Calculated properties

With r²SCAN + spin-orbit coupling, we obtain for Sr2Zn2As3 (C2/m) (remark: The undoped crystal's own electrons and holes change the coefficient by 10 μV/K or more up to 10¹⁹ per cm³ at 600 K and up to 10¹⁹ at 900 K, and the second set's often at heavier doping and lower temperature too. Those values hang on the gap, and on giving electrons and holes the same relaxation time. r2SCAN usually makes a gap too narrow. HSE06 gives these bands a gap of 0.65 eV) a σ/τ (undoped, best-conducting axis, 300 K) of 0.0072 ×10¹⁸ per Ω m s, a σ/τ (undoped, best-conducting axis, 600 K) of 0.50 ×10¹⁸ per Ω m s, a σ/τ (undoped, best-conducting axis, 900 K) of 2.5 ×10¹⁸ per Ω m s, an undoped electrical conductivity over relaxation time along the second principal axis at 300 K of 0.0041 ×10¹⁸ per Ω m s, an undoped electrical conductivity over relaxation time along the second principal axis at 600 K of 0.25 ×10¹⁸ per Ω m s and an undoped electrical conductivity over relaxation time along the second principal axis at 900 K of 1.1 ×10¹⁸ per Ω m s.
With PBEsol, we obtain for Cu₄Pt₃Ta₃ (P3m1) a formation energy from the elements of 0.0 eV/atom.
Calculations on Fe₃Ge₂ (P-6m2) with r²SCAN yield an optical absorption per unit volume of a small spherical particle in water between 400 and 700 nm of 17 μm²/μm³ and an optical absorption per unit volume of a small spherical particle in water between 700 and 1350 nm of 5.2 μm²/μm³.
Calculations on Mg₄O₉W₂ (C2/c) with r²SCAN+U yield a W-projected spin moment magnitude from a calculation with spin-orbit coupling of 0.37 μ_B and a total spin moment (SOC included) of 1.92 μB per formula unit.
With r²SCAN, we obtain for dilute-limit Cu incorporation in NbO (Pm-3m) (remark: it replaces Nb) a solution enthalpy at the solid solubility limit of 1.99 eV and a volume change of -1.8 Å³ per solute atom.
Calculations on Al₈Fe₃Li₂Pd₃ (Pm-3m) (double counting: fixed, kelvin: 600) with PBEsol+DMFT at 600 K with a fixed double counting yield a relative DMFT spectral weight of the magnetic ions at the poorer gap edge (taken as 0 for no gap or a gap set by a wide band) of 0.00 %.
Calculations on Rb4IrSbCl12 (P4/mmm) with r²SCAN+rVV10 yield a density of states at the Fermi energy including spin-orbit interaction of 0.40 per eV per atom.
Calculations on holes in SnNS (P21/c) with r²SCAN + spin-orbit coupling yield a S (300 K, doping 1e+18 cm⁻³) of 529 uV/K, a S (300 K, doping 1e+19 cm⁻³) of 334 uV/K, a S (300 K, doping 1e+20 cm⁻³) of 153 uV/K and a S (300 K, doping 1e+21 cm⁻³) of 41 uV/K.
Calculations on Cu₃GaSn₄Sr₂ (P-4m2) with r²SCAN yield an EFG Vzz (Sr) of 2.51 ×10²¹ V/m², a Sr quadrupolar asymmetry parameter ηQ of 0.74, a magnitude of the Sr quadrupole coupling constant of 18.5 MHz, a maximum strontium nuclear quadrupole resonance (NQR) frequency of 2.94 MHz, an EFG Vzz (Ga) of -4.08 ×10²¹ V/m² and a Ga quadrupolar asymmetry parameter ηQ of 0.00.
Calculations on CuZn2GaS4 (I-42m) with r²SCAN yield a density-of-states mass of conduction electrons of 0.19 m_e, a Nc at 300 K of 2.1e+18 cm^-3, a CB1–CB2 separation of 0.96 eV, a hole mass of 1.1 m_e, a m*_DOS,h of 1.4 m_e and a NV (300 K) of 4e+19 cm^-3.
With r²SCAN, we obtain for InNi₈Zr₃ (R3m) a density of electronic states at εF of 0.69 per eV per atom.
Calculations on YTiRuO6 (P21/m) with HSE06 yield a theoretical band gap of 2.0 eV.